Calculated properties

According to r2SCAN meta-GGA, Mg<sub>6</sub>Ag<sub>5</sub>Au [Cmmm, orthorhombic] has a per-atom electron population of the occupied Ag(4d) states of 9.9, an occupied Ag 4d band center relative to the Fermi level of -5.39 eV, a per-atom electron population of the occupied Au(5d) states of 9.8 and an occupied Au 5d band center relative to the Fermi level of -5.07 eV.
At the r2SCAN meta-GGA level, K<sub>2</sub>Pt(NO<sub>2</sub>)<sub>3</sub>Cl<sub>3</sub> [P2<sub>1</sub>/m, monoclinic] shows a per-atom electron population of the occupied Cl(3p) states of 5.5, a normalized first moment of the occupied Cl 3p projected density of states about the VBM of -1.10 eV, a per-atom electron population of the occupied O(2p) states of 4.4 and a normalized first moment of the occupied O 2p projected density of states about the VBM of -3.26 eV.
According to r2SCAN meta-GGA, FrBi(CO<sub>3</sub>)<sub>2</sub> [C2/c, monoclinic] has a per-atom electron population of the occupied Bi(6s) states of 1.9, a normalized first moment of the occupied Bi 6s projected density of states about the VBM of -8.26 eV, a per-atom electron population of the occupied Bi(6p) states of 1.3, a normalized first moment of the occupied Bi 6p projected density of states about the VBM of -4.02 eV, a per-atom electron population of the occupied C(2p) states of 1.4 and a normalized first moment of the occupied C 2p projected density of states about the VBM of -5.72 eV.
According to r2SCAN meta-GGA, tetragonal Na3PS4 [P-421c] has a per-atom electron population of the occupied P(3p) states of 2.8, a per-atom electron population of the occupied S(3p) states of 4.8 and a normalized first moment of the occupied S 3p projected density of states about the VBM of -2.07 eV.
At the r2SCAN+rVV10 level, CsPdI2Br6 [C2] shows a per-atom electron population of the occupied Cs(5p) states of 6.0, a normalized first moment of the occupied Cs 5p projected density of states about the VBM of -7.59 eV, a per-atom electron population of the occupied Pd(4d) states of 8.7, a normalized first moment of the occupied Pd 4d projected density of states about the VBM of -3.08 eV, a per-atom electron population of the occupied I(5p) states of 4.8 and a normalized first moment of the occupied I 5p projected density of states about the VBM of -1.92 eV.
According to r2SCAN meta-GGA, BiZrS2 [C2/c] has a per-atom electron population of the occupied Bi(6s) states of 1.9, an occupied Bi 6s band center relative to the Fermi level of -10.99 eV, a per-atom electron population of the occupied Bi(6p) states of 2.8, an occupied Bi 6p band center relative to the Fermi level of -2.87 eV, a per-atom electron population of the occupied Zr(4d) states of 2.8 and a per-atom electron population of the occupied S(3p) states of 4.6.
At the r2SCAN meta-GGA level, LaRh<sub>2</sub>Sb [Pnma, orthorhombic] shows a per-atom electron population of the occupied Sb(5s) states of 1.4, an occupied Sb 5s band center relative to the Fermi level of -10.26 eV, a per-atom electron population of the occupied Sb(5p) states of 3.3 and an occupied Sb 5p band center relative to the Fermi level of -3.84 eV.
According to r2SCAN+U, orthorhombic La2CoO4 [Cmce] has a per-atom electron population of the occupied O(2p) states of 4.9 and a normalized first moment of the occupied O 2p projected density of states about the VBM of -3.08 eV.
According to r2SCAN meta-GGA, La2NCl3 [Ibam] has a per-atom electron population of the occupied La(5d) states of 1.4, a normalized first moment of the occupied La 5d projected density of states about the VBM of -2.04 eV, a per-atom electron population of the occupied La(4f) states of 0.2, a normalized first moment of the occupied La 4f projected density of states about the VBM of -0.99 eV, a per-atom electron population of the occupied N(2p) states of 3.8 and a normalized first moment of the occupied N 2p projected density of states about the VBM of -0.45 eV.
At the r2SCAN+rVV10 level, Rb<sub>3</sub>NaNp<sub>2</sub>Te<sub>6</sub> [C2/m, monoclinic] shows a per-atom electron population of the occupied Rb(4p) states of 6.0, a normalized first moment of the occupied Rb 4p projected density of states about the VBM of -10.78 eV, a per-atom electron population of the occupied Np(6d) states of 2.3, a per-atom electron population of the occupied Np(5f) states of 4.0, a normalized first moment of the occupied Np 5f projected density of states about the VBM of -0.75 eV and a per-atom electron population of the occupied Te(5s) states of 1.7.
According to r2SCAN+rVV10, C<sub>12</sub>H<sub>19</sub>Cl<sub>3</sub>N<sub>2</sub>O [P1, triclinic] has a per-atom electron population of the occupied N(2p) states of 3.8, a normalized first moment of the occupied N 2p projected density of states about the VBM of -6.60 eV, a per-atom electron population of the occupied Cl(3p) states of 5.3 and a normalized first moment of the occupied Cl 3p projected density of states about the VBM of -2.52 eV.
According to r2SCAN+U+rVV10, FeRu<sub>2</sub>(CO)<sub>6</sub>Cl<sub>6</sub>·8H<sub>2</sub>O [P-1, triclinic] has a per-atom electron population of the occupied C(2p) states of 2.0, a normalized first moment of the occupied C 2p projected density of states about the VBM of -7.53 eV, a per-atom electron population of the occupied O(2p) states of 4.7, a normalized first moment of the occupied O 2p projected density of states about the VBM of -6.52 eV, a per-atom electron population of the occupied Cl(3p) states of 5.5 and a normalized first moment of the occupied Cl 3p projected density of states about the VBM of -2.97 eV.
At the r2SCAN meta-GGA level, Tl<sub>2</sub>Hg(SeO<sub>3</sub>)<sub>2</sub> [R-3m, rhombohedral] shows a per-atom electron population of the occupied Se(4p) states of 2.2, a normalized first moment of the occupied Se 4p projected density of states about the VBM of -4.93 eV, a per-atom electron population of the occupied O(2p) states of 4.9 and a normalized first moment of the occupied O 2p projected density of states about the VBM of -2.75 eV.
According to r2SCAN meta-GGA, Ba<sub>2</sub>TbNbO<sub>6</sub> [I4/m, tetragonal] has a per-atom electron population of the occupied O(2p) states of 5.1 and a normalized first moment of the occupied O 2p projected density of states about the VBM of -1.56 eV.
According to r2SCAN meta-GGA, Cu<sub>6</sub>Ga<sub>6</sub>Sn [Immm, orthorhombic] has a per-atom electron population of the occupied Cu(3d) states of 9.7, an occupied Cu 3d band center relative to the Fermi level of -3.65 eV, a per-atom electron population of the occupied Ga(4s) states of 1.2, an occupied Ga 4s band center relative to the Fermi level of -6.36 eV, a per-atom electron population of the occupied Ga(4p) states of 2.3 and an occupied Ga 4p band center relative to the Fermi level of -4.27 eV.
According to r2SCAN+U, ZnNiScO4 [C2/c] has a per-atom electron population of the occupied Zn(3d) states of 9.9, a normalized first moment of the occupied Zn 3d projected density of states about the VBM of -4.77 eV, a per-atom electron population of the occupied Ni(3d) states of 8.1, a normalized first moment of the occupied Ni 3d projected density of states about the VBM of -3.43 eV, a per-atom electron population of the occupied Sc(3d) states of 1.2 and a normalized first moment of the occupied Sc 3d projected density of states about the VBM of -3.34 eV.